DFT-r2SCAN run on orthorhombic Nb2As (Pmma, no. 51) finished: energy above hull = 5 meV/atom, cohesive energy = 5.88 eV/atom, states at Fermi level = 0.43 per eV per atom, unenhanced Sommerfeld coefficient = 3.03 mJ/(mol K²), density = 8.41 g/cm³
a learned potential, harmonic, on a structure that the potential relaxed and DFT didn't run on monoclinic Zr4Zn2O (C2/m, no. 12) finished: ratio of the lowest phonon gap's upper edge to its lower (1 if there is no gap) by a learned potential = 1.4, zero-point energy by a learned potential = 35.8 meV per atom, vibrational entropy at 298 K by a learned potential = 218.4 J/(mol K)
PBEsol+DMFT run on cubic Ba2SrRuO6 (Fm-3m, no. 225) finished: electronic heat capacity coefficient γ = 63.67 mJ/(mol K²)
DFT-r2SCAN run on CaMgAg2 (P4/mmm) finished: energy above hull = 32 meV/atom, cohesive energy = 2.61 eV/atom, states at Fermi level = 0.40 per eV per atom, unenhanced Sommerfeld coefficient = 3.80 mJ/(mol K²), density = 5.40 g/cm³